orthorhombic Pd5PtAl6 [Immm] by DFT (r2SCAN) → free-carrier plasma energy without interband screening 7.37 eV, lowest principal unscreened plasma frequency 7.20 eV, lowest plasmon energy 19.06 eV, plasmonic figure of merit −ε′/ε″ at 633 nm 4.2, solar absorptance α_s (opaque) 26 %, luminous transmittance of a 10 nm thick film 71 %
orthorhombic VNi2B4 [Immm] by DFT (r2SCAN) → free-carrier plasma energy without interband screening 3.63 eV, lowest principal unscreened plasma frequency 2.52 eV, solar absorptance α_s (opaque) 46 %, luminous transmittance of a 10 nm thick film 22 %, average interband ε₂ between 800 and 2500 nm 30
CaNiSn4 [Cmcm] by DFT (r2SCAN) → free-carrier plasma energy without interband screening 4.72 eV, lowest principal unscreened plasma frequency 2.73 eV, lowest plasmon energy 13.68 eV, plasmonic figure of merit −ε′/ε″ at 633 nm 0.29, solar absorptance α_s (opaque) 33 %, luminous transmittance of a 10 nm thick film 18 %
orthorhombic CaYAg3 [Cmcm] by DFT (r2SCAN) → free-carrier plasma energy without interband screening 4.34 eV, lowest principal unscreened plasma frequency 3.63 eV, lowest plasmon energy 9.98 eV, plasmonic figure of merit −ε′/ε″ at 633 nm 1.3, solar absorptance α_s (opaque) 28 %, luminous transmittance of a 10 nm thick film 45 %
tetragonal ScIr3 [I4/mmm] by DFT (r2SCAN) → free-carrier plasma energy without interband screening 4.71 eV, lowest principal unscreened plasma frequency 3.15 eV, lowest plasmon energy 13.20 eV, plasmonic figure of merit −ε′/ε″ at 633 nm 0.20, solar absorptance α_s (opaque) 34 %, luminous transmittance of a 10 nm thick film 16 %
monoclinic La2Pd2Al3 [C2/m] by DFT (r2SCAN) → free-carrier plasma energy without interband screening 3.80 eV, lowest principal unscreened plasma frequency 3.26 eV, lowest plasmon energy 12.85 eV, plasmonic figure of merit −ε′/ε″ at 633 nm 0.19, solar absorptance α_s (opaque) 39 %, luminous transmittance of a 10 nm thick film 27 %
orthorhombic CaIr5P2 [Immm] by DFT (r2SCAN) → free-carrier plasma energy without interband screening 3.87 eV, lowest principal unscreened plasma frequency 3.22 eV, lowest plasmon energy 20.81 eV, solar absorptance α_s (opaque) 44 %, luminous transmittance of a 10 nm thick film 18 %, energy width ΔE of the hyperbolic window 0.00 eV
Sc3Ru3SiSb2 [P-62m] by DFT (r2SCAN) → free-carrier plasma energy without interband screening 3.73 eV, lowest principal unscreened plasma frequency 1.15 eV, lowest plasmon energy 18.30 eV, solar absorptance α_s (opaque) 47 %, luminous transmittance of a 10 nm thick film 23 %, energy width ΔE of the hyperbolic window 1.13 eV
hexagonal Mg2IrSi [P6_3/mmc] by DFT (r2SCAN) → free-carrier plasma energy without interband screening 5.20 eV, lowest principal unscreened plasma frequency 1.05 eV, lowest plasmon energy 17.52 eV, solar absorptance α_s (opaque) 48 %, energy width ΔE of the hyperbolic window 0.61 eV
tetragonal TaPt6Ag [P4/mmm] by DFT (r2SCAN) → free-carrier plasma energy without interband screening 4.74 eV, lowest principal unscreened plasma frequency 4.04 eV, solar absorptance α_s (opaque) 37 %, luminous transmittance of a 10 nm thick film 10 %, energy width ΔE of the hyperbolic window 0.00 eV, average interband ε₂ between 800 and 2500 nm 38
orthorhombic MgNi5P3 [Cmcm] by DFT (r2SCAN) → free-carrier plasma energy without interband screening 2.57 eV, lowest principal unscreened plasma frequency 2.20 eV, lowest plasmon energy 19.95 eV, plasmonic figure of merit −ε′/ε″ at 633 nm 0.14, solar absorptance α_s (opaque) 43 %, luminous transmittance of a 10 nm thick film 28 %
ScIn2Ga [P4/mmm] by DFT (r2SCAN) → free-carrier plasma energy without interband screening 6.31 eV, lowest principal unscreened plasma frequency 6.04 eV, lowest plasmon energy 12.82 eV, plasmonic figure of merit −ε′/ε″ at 633 nm 0.55, solar absorptance α_s (opaque) 31 %, luminous transmittance of a 10 nm thick film 17 %
monoclinic Ca4Ir8As7 [P2_1/m] by DFT (r2SCAN) → free-carrier plasma energy without interband screening 2.12 eV, lowest principal unscreened plasma frequency 1.29 eV, lowest plasmon energy 19.11 eV, solar absorptance α_s (opaque) 51 %, luminous transmittance of a 10 nm thick film 28 %, energy width ΔE of the hyperbolic window 0.00 eV
tetragonal Y2RuF2 [I4/mmm] by DFT (r2SCAN) → free-carrier plasma energy without interband screening 2.62 eV, lowest principal unscreened plasma frequency 0.80 eV, lowest plasmon energy 4.97 eV, transparency window width above the plasmon energy 0.00 eV, solar absorptance α_s (opaque) 57 %, luminous transmittance of a 10 nm thick film 37 %
Ta2Nb3Ru3 [R3m] by DFT (r2SCAN) → free-carrier plasma energy without interband screening 4.13 eV, lowest principal unscreened plasma frequency 3.62 eV, lowest plasmon energy 11.04 eV, solar absorptance α_s (opaque) 37 %, luminous transmittance of a 10 nm thick film 10 %, energy width ΔE of the hyperbolic window 0.00 eV
Nb3ZnC [Cmcm] by DFT (r2SCAN) → free-carrier plasma energy without interband screening 3.33 eV, lowest principal unscreened plasma frequency 2.41 eV, lowest plasmon energy 19.42 eV, solar absorptance α_s (opaque) 45 %, luminous transmittance of a 10 nm thick film 20 %, energy width ΔE of the hyperbolic window 0.00 eV